Task: estimate the PBEsol result for Ba3S2Se in P-3m1.
Answer: min. optical phonon freq. at Γ (imag. as negative) 63.13 cm^-1, relative permittivity εr (electronic contribution, averaged over directions) 5.172, lattice thermal conductivity (κxx + κyy + κzz)/3 at 300 K 4.074 W/m·K, lattice thermal conductivity perpendicular to the c axis at 300 K 3.943 W/m·K, κL along the c axis at 300 K 4.337 W/m·K and κl,avg (300 K, no isotope scattering) 4.106 W/m·K

Task: estimate the r2SCAN result for Ba3SiO in Imma (at 6 GPa).
Answer: min. optical phonon freq. at Γ (imag. as negative) 10.57 cm^-1

Q: What does HISS+SOC give for the Hf-Cu-Al compound HfCu4Al in F-43m?
A: The min. optical phonon freq. at Γ (imag. as negative) is 89.91 cm^-1.

Q: What does PET-OMat-S (machine-learned potential) give for LiAg2SbS4 in I-4 (-0.5% uniaxial strain along [110])?
A: The min. optical phonon freq. at Γ (imag. as negative) is 30.26 cm^-1.

Q: What does HSE06 give for SrPt2Hg3 in P6/mmm?
A: The min. optical phonon freq. at Γ (imag. as negative) is 28.61 cm^-1.

Task: estimate the r2SCAN result for vanadium boride (V3B4) in Immm.
Answer: min. optical phonon freq. at Γ (imag. as negative) 249.6 cm^-1

Task: estimate the PBEsol result for GaAl3As3Sb in P3m1.
Answer: min. optical phonon freq. at Γ (imag. as negative) 42.03 cm^-1

Q: What does r2SCAN give for CdCN2 in R-3m (-1.5% biaxial strain in the (11-20) plane)?
A: The min. optical phonon freq. at Γ (imag. as negative) is 204.2 cm^-1, the lattice thermal conductivity (κxx + κyy + κzz)/3 at 300 K is 7.789 W/m·K, the lattice thermal conductivity perpendicular to the c axis at 300 K is 6.812 W/m·K, the κL along the c axis at 300 K is 9.743 W/m·K and the κl,avg (300 K, no isotope scattering) is 7.862 W/m·K.

Task: estimate the HSE06 result for TaRhPt in P63/mmc (on the lattice of TaRhCo).
Answer: min. optical phonon freq. at Γ (imag. as negative) 85.92 cm^-1

Q: What does PBEsol give for sodium copper carbide (NaCuC2) in P4/mmm (-1% biaxial strain in the (110) plane)?
A: The min. optical phonon freq. at Γ (imag. as negative) is 93.98 cm^-1.

Q: What does PBEsol give for strontium scandium antimonide (SrScSb) in I4/mmm?
A: The min. optical phonon freq. at Γ (imag. as negative) is 73.08 cm^-1.

Task: estimate the SevenNet-l3i5 (machine-learned potential) result for chromium phosphide (CrP2) in P-6m2.
Answer: min. optical phonon freq. at Γ (imag. as negative) 251.8 cm^-1

Task: estimate the HSE12s result for Sr4GeS5 in I4 (at 4 GPa).
Answer: min. optical phonon freq. at Γ (imag. as negative) 40.64 cm^-1

Task: estimate the SevenNet-0 (machine-learned potential) result for ruthenium platinum oxide (RuPtO4) in Cmmm (-1.2% biaxial strain in the (001) plane).
Answer: min. optical phonon freq. at Γ (imag. as negative) 108.2 cm^-1

Task: estimate the PBEsol result for the Ta-Nb-W compound TaNbW3 in I4mm.
Answer: min. optical phonon freq. at Γ (imag. as negative) 99.66 cm^-1, phonon contribution to the basal-plane electrical resistivity at 300 K 4.027 μΩ-cm, phonon resistivity ρph parallel to c at T = 300 K 5.724 μΩ-cm, dimensionless electron–phonon coupling λel-ph 0.215 and electron mean free path at 300 K 19.91 nm

Q: What does HSEsol+SOC give for BaGeF6 in R-3?
A: The min. optical phonon freq. at Γ (imag. as negative) is 86.31 cm^-1.